Calculated properties

Compound; Symmetry; Case; Method; Result
BePd3; Cmcm; (021) slab, outermost layer Pd, subsurface Pd and Be; r2SCAN meta-GGA; outward displacement of the outermost Pd atoms relative to the slab centre -0.04 Å
GaO6RuSb; P42nm; (110) slab, outermost layer O (out of 3 O), subsurface 2 O (out of 3 O) and Ga2Ru2Sb2O6; r2SCAN meta-GGA; outward displacement of the outermost O atoms relative to the slab centre -0.08 Å
L11 CuPt; -; (01-12) slab, outermost layer CuPt, subsurface CuPt; r2SCAN meta-GGA; "outward displacement of the outermost Cu atoms relative to the slab centre -0.03 Å; outward displacement of the outermost Pt atoms relative to the slab centre -0.02 Å"
KNpO8S2; P-1; (010) slab, outermost layer O, subsurface O and K; r2SCAN meta-GGA; outward displacement of the outermost O atoms relative to the slab centre -0.10 Å
Sr2ZnBiP; P21/m; (10-1) surface, ending in Bi over Sr; r2SCAN+rVV10; outward displacement of the outermost Bi atoms relative to the slab centre -0.20 Å
Nb12WO33; C2; (10-1) surface, ending in O over half a plane of Nb, half a plane of O, O (out of 3 O), half a plane of Nb, 2 O (out of 3 O), half a plane of O, half a plane of Nb and O; r2SCAN meta-GGA; outward displacement of the outermost O atoms relative to the slab centre 0.23 Å
IST; Immm; (010) slab, outermost layer In3SbTe2, subsurface In3SbTe2; r2SCAN+rVV10; "outward displacement of the outermost Te atoms relative to the slab centre 0.13 Å; outward displacement of the outermost Sb atoms relative to the slab centre 0.05 Å"
paracelsian-type Ga2O8Si2Sr; -; (102) slab, outermost layer GaO2, subsurface Ga; r2SCAN meta-GGA; outward displacement of the outermost Ga atoms relative to the slab centre -0.57 Å
ordered Ga0.25Al0.75Sb; P-43m; (100) slab, outermost layer half a plane of GaAl, subsurface 2 Sb; r2SCAN+rVV10; "outward displacement of the outermost Ga atoms relative to the slab centre -0.22 Å; outward displacement of the outermost Al atoms relative to the slab centre -1.87 Å"
GeNTi3; Cmcm; (130) slab, outermost layer Ge, subsurface 3 Ti; r2SCAN meta-GGA; outward displacement of the outermost Ge atoms relative to the slab centre 0.15 Å
CuOPdSe; P4/nmm; (110) slab, outermost layer half a plane of CuOSe, subsurface Pd; r2SCAN meta-GGA; "outward displacement of the outermost Cu atoms relative to the slab centre -0.84 Å; outward displacement of the outermost O atoms relative to the slab centre 0.09 Å; outward displacement of the outermost Se atoms relative to the slab centre -0.01 Å"
CaNb2O3(PO4)2; C2/c; (100) surface, ending in half a plane of CaO over O; r2SCAN meta-GGA; "outward displacement of the outermost Ca atoms relative to the slab centre -0.51 Å; outward displacement of the outermost O atoms relative to the slab centre -0.15 Å"
NdRh3C; Pm-3m; (110) surface, ending in half a plane of Rh over NdRhC; r2SCAN meta-GGA; outward displacement of the outermost Rh atoms relative to the slab centre -0.25 Å
H7Mg3Mn; P63/mmc; (21-30) slab, outermost layer half a plane of H, subsurface 2 H (out of Mg2H3), Mg2H (out of Mg2H3), half a plane of H and Mg2Mn2; r2SCAN meta-GGA; outward displacement of the outermost H atoms relative to the slab centre 0.00 Å
rocksalt dysprosium monoselenide; -; (110) slab, outermost layer half a plane of DySe, subsurface DySe; r2SCAN meta-GGA; "outward displacement of the outermost Dy atoms relative to the slab centre -0.38 Å; outward displacement of the outermost Se atoms relative to the slab centre 0.15 Å"
GeSb2Te4; Pbam; (100) surface, ending in Sb over Te and Te; r2SCAN+rVV10; outward displacement of the outermost Sb atoms relative to the slab centre 0.01 Å
Al2SeTe2; Imm2; (010) slab, outermost layer AlTe, subsurface Se; r2SCAN+rVV10; "outward displacement of the outermost Al atoms relative to the slab centre -0.35 Å; outward displacement of the outermost Te atoms relative to the slab centre 0.64 Å"
orthorhombic calcium manganite; -; (100) slab, outermost layer 2 O, subsurface Ca; r2SCAN+U; outward displacement of the outermost O atoms relative to the slab centre -0.14 Å
H6OsSr2; Fm-3m; (111) slab, outermost layer Sr, subsurface 3 H; r2SCAN meta-GGA; outward displacement of the outermost Sr atoms relative to the slab centre -0.10 Å
BiFS2Sr; P4/nmm; (100) slab, outermost layer BiFS2Sr, subsurface BiFS2Sr; r2SCAN+rVV10; "outward displacement of the outermost Sr atoms relative to the slab centre -0.22 Å; outward displacement of the outermost Bi atoms relative to the slab centre -0.15 Å; outward displacement of the outermost F atoms relative to the slab centre 0.14 Å"
Pd2RuY3; P4/mmm; (100) slab, outermost layer half a plane of Y, subsurface RuPd2; r2SCAN meta-GGA; outward displacement of the outermost Y atoms relative to the slab centre -0.25 Å
MoNbO4; Cmmm; (111) slab, outermost layer 2 O, subsurface NbMo; r2SCAN+U; outward displacement of the outermost O atoms relative to the slab centre -0.02 Å
Au3Ga4Sr; P4/mmm; (001) slab, outermost layer half a plane of Sr, subsurface Au; r2SCAN meta-GGA; outward displacement of the outermost Sr atoms relative to the slab centre -0.52 Å
GaPtZr; P-62c; (10-10) slab, outermost layer Zr, subsurface Zr and 2 Pt; r2SCAN meta-GGA; outward displacement of the outermost Zr atoms relative to the slab centre -0.29 Å